DFT-r2SCAN gives Mg₂MnIn₃S₈ (C2/m) an energy above hull of 32 meV/atom, a cohesive energy of 3.71 eV/atom, a states at Fermi level of 0.03 per eV per atom, an unenhanced Sommerfeld coefficient of 0.8 mJ/(mol K²) and a density of 3.83 g/cm³.
DFT-r2SCAN predicts that BaAu₂Al₂ (I4/mmm) has an energy above hull of 112 meV/atom, a cohesive energy of 3.79 eV/atom, a states at Fermi level of 0.60 per eV per atom, an unenhanced Sommerfeld coefficient of 7.05 mJ/(mol K²), a density of 8.28 g/cm³ and a formation energy with spin-orbit coupling of -0.596 eV/atom.
PBEsol+DMFT gives ScRh₂Ga₄ (R3̄m) an electronic heat capacity coefficient γ of 8.981 mJ/(mol K²).
DFT-r2SCAN predicts that La2ZnP4 (P-4m2) has an energy above hull of 162 meV/atom, a cohesive energy of 4.29 eV/atom, a states at Fermi level of 0.21 per eV per atom, an unenhanced Sommerfeld coefficient of 3.50 mJ/(mol K²) and a density of 5.08 g/cm³.
DFT-r2SCAN gives Y₂PdSn₂ (C2/m) an energy above hull of 21 meV/atom, a cohesive energy of 4.69 eV/atom, a states at Fermi level of 0.55 per eV per atom, an unenhanced Sommerfeld coefficient of 6.45 mJ/(mol K²), a density of 7.11 g/cm³ and a formation energy with spin-orbit coupling of -0.914 eV/atom.
DFT-r2SCAN predicts that Mg₁₃Ir₃ (R3̄c) has an energy above hull of 17 meV/atom, a cohesive energy of 2.99 eV/atom, a states at Fermi level of 0.52 per eV per atom, an unenhanced Sommerfeld coefficient of 19.5 mJ/(mol K²), a density of 4.77 g/cm³ and a formation energy with spin-orbit coupling of -0.255 eV/atom.
PBEsol+DMFT gives TiAl₂ (P2₁/m) an electronic heat capacity coefficient γ of 6.279 mJ/(mol K²).
DFT-r2SCAN gives CeMn4S8 (R-3m) an energy above hull of 73 meV/atom, a cohesive energy of 4.23 eV/atom, a states at Fermi level of 0.42 per eV per atom, an unenhanced Sommerfeld coefficient of 13.0 mJ/(mol K²) and a density of 3.70 g/cm³.
DFT-r2SCAN predicts that CaTaIr₂Al (I4̄m2) has an energy above hull of 5 meV/atom, a cohesive energy of 6.31 eV/atom, a states at Fermi level of 0.69 per eV per atom, an unenhanced Sommerfeld coefficient of 8.10 mJ/(mol K²), a density of 10.91 g/cm³ and a formation energy with spin-orbit coupling of -0.735 eV/atom.
DFT-r2SCAN predicts that Y₂Pd₃Ga₉ (C2/c) has an energy above hull of 21 meV/atom, a cohesive energy of 3.92 eV/atom, a states at Fermi level of 0.42 per eV per atom, an unenhanced Sommerfeld coefficient of 13.9 mJ/(mol K²) and a density of 7.79 g/cm³.
r2SCAN+rVV10 predicts that amorphous Bi₂O₃-doped TiO₂ (24.2 mol% Bi₂O₃) (remark: a learned potential made the glass) has a vibrational entropy at 300 K of 2.61 k_B per atom and a zero-point energy of 65.0 meV/atom.
PBEsol+DMFT predicts that RuPdAl2 (Cmmm) has an electronic heat capacity coefficient γ of 1.960 mJ/(mol K²).
PBEsol+DMFT gives TaNbMoMn (Imm2) an electronic heat capacity coefficient γ of 8.212 mJ/(mol K²).
PBEsol+DMFT predicts that NbAgCo₃Ni (R3m) (ε_biax = -0.75% in the (0001) plane) has an electronic heat capacity coefficient γ of 49.134 mJ/(mol K²).
PBEsol+DMFT predicts that YNiSiN (P4/nmm) has an electronic heat capacity coefficient γ of 4.420 mJ/(mol K²).
Experiment gives Ba3NiNb2O9 (P-3m1) a density of 6.554 g/cm³ (1:2 ordered hexagonal perovskite, theoretical density from lattice parameters). r2SCAN+U predicts that 1:2 ordered perovskite barium nickel niobate (Ba3NiNb2O9) has a volume at 300 K of 13.77 Å³/atom, a density at 300 K of 6.43 g/cm³, a static bulk modulus of 150 GPa, a bulk modulus at 0 K of 146 GPa, a bulk modulus at 300 K of 142 GPa and a heat capacity at constant pressure at 300 K of 310 J/(mol K).
r2SCAN+rVV10 gives Ag₃Au₂Br₈ (P1̄) an energy above hull of 37 meV/atom, a cohesive energy of 2.51 eV/atom, a states at Fermi level of 0.28 per eV per atom, an unenhanced Sommerfeld coefficient of 8.6 mJ/(mol K²), a density of 6.49 g/cm³ and a formation energy with spin-orbit coupling of -0.273 eV/atom.
DFT-r2SCAN predicts that CaIr4Zn8 (I4/mmm) has an energy above hull of 0.0 meV/atom, a cohesive energy of 3.62 eV/atom, a states at Fermi level of 0.33 per eV per atom, an unenhanced Sommerfeld coefficient of 10.0 mJ/(mol K²), a density of 10.86 g/cm³ and a formation energy with spin-orbit coupling of -0.351 eV/atom.
PBEsol+DMFT predicts that CuNi₂In (I4̄m2) has an electronic heat capacity coefficient γ of 7.552 mJ/(mol K²).
PBEsol+DMFT predicts that NbZrInAl (P4mm) has an electronic heat capacity coefficient γ of 4.988 mJ/(mol K²).
r2SCAN, harmonic predicts that CaCuGa₄ (Cmcm) (element: Ga) has a ratio of the lowest phonon gap's upper edge to its lower (1 if there is no gap) by r2SCAN of 1, a zero-point energy by r2SCAN of 25.7 meV per atom, a vibrational entropy at 298 K by r2SCAN of 228.0 J/(mol K), a mean frequency of Ga's vibrations by r2SCAN of 123 cm⁻¹, a mean force constant of Ga by r2SCAN of 74 N/m and a root-mean-square displacement of Ga along one axis at 0 K by r2SCAN of 0.0489 Å.
PBEsol+DMFT predicts that ZrNi₅As (P4/mmm) has an electronic heat capacity coefficient γ of 11.928 mJ/(mol K²).
PBEsol+DMFT predicts that ScTi₂InN (P4/mmm) has an electronic heat capacity coefficient γ of 15.395 mJ/(mol K²).
PBEsol+DMFT predicts that Y₂Mo₂O₇ (Fd3̄m) (pressure: 10 GPa) has an electronic heat capacity coefficient γ of 86.70 mJ/(mol K²).
DFT-r2SCAN predicts that BaSrGa₂Ge₂ (P6₃/mmc) has an energy above hull of 1 meV/atom, a cohesive energy of 3.52 eV/atom, a states at Fermi level of 0.39 per eV per atom, an unenhanced Sommerfeld coefficient of 5.46 mJ/(mol K²) and a density of 5.35 g/cm³.
DFT-r2SCAN gives CsZn4(BO3)3 (P2/c) an isochoric heat capacity (50 K) of 71 J/(mol K), an isochoric heat capacity (100 K) of 146 J/(mol K), an isochoric heat capacity (200 K) of 233 J/(mol K), an isochoric heat capacity (298 K) of 286 J/(mol K), an isochoric heat capacity (600 K) of 367 J/(mol K) and an isochoric heat capacity (1000 K) of 400 J/(mol K).
DFT-r2SCAN predicts that Ca2Ge7O16 (P-4b2) has a vibrational entropy (50 K) of 22 J/(mol K), a vibrational entropy (100 K) of 92 J/(mol K), a vibrational entropy (200 K) of 265 J/(mol K), a vibrational entropy (298 K) of 420 J/(mol K), a vibrational entropy (600 K) of 775 J/(mol K) and a vibrational entropy (1000 K) of 1075 J/(mol K).
PBEsol+DMFT gives NbVTe₄ (P3̄m1) (m/n superlattice, m = 2, n = 2) an electronic heat capacity coefficient γ of 22.248 mJ/(mol K²).
PBEsol+DMFT gives Ru₂NiGa₃ (P4/mmm) an electronic heat capacity coefficient γ of 7.878 mJ/(mol K²).
r2SCAN+rVV10 gives RbCuMnTe₂ (I4̄m2) an isochoric heat capacity (50 K) of 67.5 J/(mol K), an isochoric heat capacity (100 K) of 101.5 J/(mol K), an isochoric heat capacity (200 K) of 117.5 J/(mol K), an isochoric heat capacity (298 K) of 121.5 J/(mol K), an isochoric heat capacity (600 K) of 124.0 J/(mol K) and an isochoric heat capacity (1000 K) of 124.5 J/(mol K).
PBEsol+DMFT gives Nb₂RuCo₃Si₄ (P4̄m2) (pressure: 15 GPa) an electronic heat capacity coefficient γ of 10.21 mJ/(mol K²).
PBEsol+DMFT gives MoRuCoAl (Pmmm) an electronic heat capacity coefficient γ of 31.812 mJ/(mol K²).